Computed values

Task: estimate the r2SCAN+rVV10 result for TlPbI<sub>2</sub>Cl in Cmcm.
Answer: field gradient Vzz (Tl) -4.24 ×10²¹ V/m², field gradient's asymmetry (Tl) 0.24, field gradient Vzz (Pb) 15.2 ×10²¹ V/m², field gradient's asymmetry (Pb) 0.11, field gradient Vzz (I) -17.8 ×10²¹ V/m² and field gradient's asymmetry (I) 0.02

Task: estimate the r2SCAN+rVV10 result for Cs<sub>2</sub>Sn<sub>3</sub>I<sub>8</sub> in C2/m.
Answer: field gradient Vzz (Cs) -5.55 ×10²¹ V/m², field gradient's asymmetry (Cs) 0.19, quadrupole coupling size (Cs) 0.460 MHz and highest NQR line (Cs) 0.098 MHz

Q: What does r2SCAN meta-GGA give for Na<sub>2</sub>Tl<sub>3</sub>OsO<sub>6</sub> in C2/m?
A: The field gradient Vzz (Na) is -1.12 ×10²¹ V/m², the field gradient's asymmetry (Na) is 0.83, the quadrupole coupling size (Na) is 2.82 MHz and the highest NQR line (Na) is 1.56 MHz.

Q: What does r2SCAN meta-GGA give for Li4GeSiO6 in C2?
A: The field gradient Vzz (Ge) is 1.52 ×10²¹ V/m², the field gradient's asymmetry (Ge) is 0.18, the quadrupole coupling size (Ge) is 7.18 MHz, the highest NQR line (Ge) is 1.19 MHz, the field gradient Vzz (Si) is -0.38 ×10²¹ V/m² and the field gradient's asymmetry (Si) is 0.73.

Task: estimate the r2SCAN meta-GGA result for Zr<sub>2</sub>RhPt<sub>5</sub> in Pbam.
Answer: field gradient Vzz (Zr) -0.44 ×10²¹ V/m², field gradient's asymmetry (Zr) 0.29, quadrupole coupling size (Zr) 1.87 MHz, highest NQR line (Zr) 0.551 MHz, field gradient Vzz (Rh) -4.28 ×10²¹ V/m² and field gradient's asymmetry (Rh) 0.26

Q: What does r2SCAN+U give for Mn2P5O16 in P2/c?
A: The field gradient Vzz (Mn) is -3.90 ×10²¹ V/m², the field gradient's asymmetry (Mn) is 0.55, the quadrupole coupling size (Mn) is 31.1 MHz and the highest NQR line (Mn) is 8.88 MHz.

Task: estimate the r2SCAN meta-GGA result for Mn<sub>2</sub>Pd<sub>3</sub>Au<sub>4</sub> in C2/m.
Answer: field gradient Vzz (Mn) -1.12 ×10²¹ V/m², field gradient's asymmetry (Mn) 0.44, quadrupole coupling size (Mn) 8.96 MHz and highest NQR line (Mn) 2.59 MHz

Q: What does r2SCAN meta-GGA give for LaFeSiN in P4/nmm?
A: The field gradient Vzz (La) is -4.14 ×10²¹ V/m², the field gradient's asymmetry (La) is 0.00, the quadrupole coupling size (La) is 20.6 MHz, the highest NQR line (La) is 4.42 MHz, the field gradient Vzz (Fe) is -3.75 ×10²¹ V/m² and the field gradient's asymmetry (Fe) is 0.00.

Task: estimate the r2SCAN meta-GGA result for NaAgCu<sub>2</sub>Cl<sub>4</sub> in I-42m.
Answer: field gradient Vzz (Na) -0.60 ×10²¹ V/m², field gradient's asymmetry (Na) 0.00, quadrupole coupling size (Na) 1.51 MHz, highest NQR line (Na) 0.756 MHz, field gradient Vzz (Ag) -4.33 ×10²¹ V/m² and field gradient's asymmetry (Ag) 0.00

Task: estimate the r2SCAN meta-GGA result for In8Ga2Sn in C2/m.
Answer: field gradient Vzz (Ga) 2.72 ×10²¹ V/m², field gradient's asymmetry (Ga) 0.32, quadrupole coupling size (Ga) 11.2 MHz, highest NQR line (Ga) 5.72 MHz, field gradient Vzz (Sn) -6.26 ×10²¹ V/m² and field gradient's asymmetry (Sn) 0.28

Task: estimate the r2SCAN meta-GGA result for SrY<sub>2</sub>Ni<sub>9</sub> in R-3m.
Answer: field gradient Vzz (Sr) 6.90 ×10²¹ V/m², field gradient's asymmetry (Sr) 0.00, quadrupole coupling size (Sr) 50.9 MHz, highest NQR line (Sr) 8.48 MHz, field gradient Vzz (Y) 1.86 ×10²¹ V/m² and field gradient's asymmetry (Y) 0.00

Task: estimate the r2SCAN+U result for CaMg14CrO16 in Pmmm.
Answer: field gradient Vzz (Ca) -3.90 ×10²¹ V/m², field gradient's asymmetry (Ca) 0.68, quadrupole coupling size (Ca) 3.85 MHz, highest NQR line (Ca) 0.784 MHz, field gradient Vzz (Cr) 9.52 ×10²¹ V/m² and field gradient's asymmetry (Cr) 0.67

Task: estimate the r2SCAN meta-GGA result for Y4CuAg2Al in R-3m.
Answer: field gradient Vzz (Cu) 1.09 ×10²¹ V/m², field gradient's asymmetry (Cu) 0.00, quadrupole coupling size (Cu) 5.82 MHz, highest NQR line (Cu) 2.91 MHz, field gradient Vzz (Ag) 0.16 ×10²¹ V/m² and field gradient's asymmetry (Ag) 0.00

Task: estimate the r2SCAN meta-GGA result for TaMnCo4 in F-43m.
Answer: field gradient Vzz (Ta) 0.00 ×10²¹ V/m², field gradient Vzz (Mn) 0.00 ×10²¹ V/m², field gradient Vzz (Co) -5.53 ×10²¹ V/m², field gradient's asymmetry (Co) 0.00, quadrupole coupling size (Co) 56.2 MHz and highest NQR line (Co) 12.0 MHz

Q: What does r2SCAN meta-GGA give for YPd<sub>2</sub>Sb<sub>2</sub> in P4/nmm?
A: The field gradient Vzz (Y) is 2.27 ×10²¹ V/m² and the field gradient's asymmetry (Y) is 0.00.

Task: estimate the r2SCAN meta-GGA result for Ba<sub>6</sub>Mg<sub>2</sub>In in Fmmm.
Answer: field gradient Vzz (In) -0.52 ×10²¹ V/m² and quadrupole coupling size (In) 9.73 MHz

Task: estimate the r2SCAN meta-GGA result for ScMgAu4 in C2/m.
Answer: field gradient Vzz (Sc) -0.91 ×10²¹ V/m², field gradient's asymmetry (Sc) 0.72, quadrupole coupling size (Sc) 4.87 MHz, highest NQR line (Sc) 0.986 MHz, field gradient Vzz (Mg) -0.30 ×10²¹ V/m² and field gradient's asymmetry (Mg) 0.21

Q: What does r2SCAN+rVV10 give for NaH6TeO6F in R3?
A: The field gradient Vzz (F) is -4.59 ×10²¹ V/m² and the field gradient's asymmetry (F) is 0.00.

Task: estimate the r2SCAN meta-GGA result for BaAuZn2Sn in I4mm.
Answer: field gradient Vzz (Ba) 5.51 ×10²¹ V/m², field gradient's asymmetry (Ba) 0.00, quadrupole coupling size (Ba) 31.4 MHz, highest NQR line (Ba) 15.7 MHz and field gradient Vzz (Zn) -0.89 ×10²¹ V/m²

Q: What does r2SCAN meta-GGA give for Ge2TeSe in R-3m?
A: The field gradient Vzz (Se) is -3.84 ×10²¹ V/m² and the field gradient's asymmetry (Se) is 0.00.

Task: estimate the r2SCAN+rVV10 result for thallium tetrachlorozincate in P2<sub>1</sub>/m.
Answer: field gradient Vzz (Zn) -0.99 ×10²¹ V/m², field gradient's asymmetry (Zn) 0.53, quadrupole coupling size (Zn) 2.92 MHz and highest NQR line (Zn) 0.836 MHz

Task: estimate the r2SCAN meta-GGA result for double perovskite Sr<sub>2</sub>CdTeO<sub>6</sub>.
Answer: field gradient Vzz (Sr) -4.80 ×10²¹ V/m², field gradient's asymmetry (Sr) 0.38, quadrupole coupling size (Sr) 35.4 MHz, highest NQR line (Sr) 5.82 MHz, field gradient Vzz (Cd) -1.27 ×10²¹ V/m² and field gradient's asymmetry (Cd) 0.86

Q: What does r2SCAN+rVV10 give for C<sub>8</sub>H<sub>20</sub>F<sub>6</sub>N<sub>4</sub>O<sub>6</sub>PRh<sub>2</sub> in P-1?
A: The field gradient Vzz (Rh) is -5.32 ×10²¹ V/m², the field gradient's asymmetry (Rh) is 0.17, the field gradient Vzz (P) is 1.53 ×10²¹ V/m² and the field gradient's asymmetry (P) is 0.58.

Task: estimate the r2SCAN meta-GGA result for Rb<sub>3</sub>AlF<sub>7</sub> in P4/mbm.
Answer: field gradient Vzz (Al) -0.47 ×10²¹ V/m², field gradient's asymmetry (Al) 0.97, quadrupole coupling size (Al) 1.65 MHz and highest NQR line (Al) 0.439 MHz